* trigonal CsTh₂Te₂S (P-3m1): r2SCAN meta-GGA unit cell volume (6 atoms) 204.1 Å³
* monoclinic MnPd₅ (C2/m): HSE06 hybrid DFT (remark: not the ground state) unit cell volume (12 atoms) 181.1 Å³
* monoclinic Ti₃Rh₆Fe₂Co (C2/m): r2SCAN meta-GGA (remark: doubtful) conventional cell volume (Z = 2) 330.9 Å³
* monoclinic RhCo₃Pt₂ (P2/m): PET-OMat-S (machine-learned potential) conventional cell volume 79.00 Å³, number of atoms in the cell 6, volume per atom 13.17 Å³
* monoclinic LiNbSiO₅ (P2₁/c): r2SCAN meta-GGA conventional cell volume (32 atoms) 385.6 Å³
* Ti2CoPd (P4/mmm): GGA-PBEsol volume of the unit cell 55.18 Å³, number of atoms in the cell 4
* orthorhombic ZnSnO₂ (Imma): optB88-vdW unit cell volume 283.0 Å³, number of atoms in the cell 16
* SrRuRhZn3 (P6/mmm): r2SCAN meta-GGA cell volume V (12 atoms) 212.3 Å³, volume per atom 17.69 Å³
* orthorhombic LiTa₂O₄N (Cmcm): r2SCAN meta-GGA unit-cell volume (Z = 4) 398.4 Å³, volume per atom 12.45 Å³
* Sn (Pm-3m): SCAN volume of the conventional unit cell (1 atom) 28.38 Å³
* monoclinic ordered Hf₀.₅Ti₀.₅O₂ (Cm): r2SCAN meta-GGA cell volume V 318.8 Å³, number of atoms in the cell 24
* orthorhombic lutetium monosilicide (Cmcm): r2SCAN meta-GGA cell volume 158.6 Å³, number of atoms in the cell 8
* K2PdBr4 (P4/mmm): r2SCAN meta-GGA unit cell volume (7 atoms) 238.4 Å³
* MgRh6P4 (P-6m2): r2SCAN meta-GGA cell volume V (11 atoms) 151.0 Å³, volume per atom 13.73 Å³
* NaPrO2 (I41/amd): r2SCAN meta-GGA volume of the unit cell (Z = 4) 253.6 Å³, volume per atom 15.85 Å³
* monoclinic MnCoFe₂ (C2/m): GGA-PBEsol (remark: doubtful) cell volume V (Z = 2) 82.39 Å³
* L12 NiPd₃: r2SCAN meta-GGA unit cell volume (Z = 1) 56.00 Å³, volume per atom 14.00 Å³
* CdBeO2 (P-421m): r2SCAN meta-GGA volume of the unit cell 329.0 Å³, number of atoms in the cell 32
* Al3Cr3P2Te6 (R-3m): r2SCAN meta-GGA unit cell volume (hexagonal axes, 42 atoms) 1027 Å³
* rhombohedral HfSH₂ (R3m): DFT-LDA unit cell volume (hexagonal axes, 12 atoms) 124.8 Å³
* laurite (ruthenium disulfide): GGA-PBE cell volume V (12 atoms) 180.2 Å³, volume per atom 15.02 Å³
* TiTaNiSi5 (P4/mmm): SevenNet-0 (machine-learned potential) cell volume 112.3 Å³, number of atoms in the cell 8
* tetragonal Sr₂Cu₂BiSb (P-4m2): r2SCAN meta-GGA volume of the conventional unit cell (Z = 2) 318.7 Å³, volume per atom 26.56 Å³
* monoclinic Sr₇Nb₅O₁₈ (P2₁/c): GGA-PBEsol volume of the conventional unit cell 805.2 Å³, number of atoms in the cell 60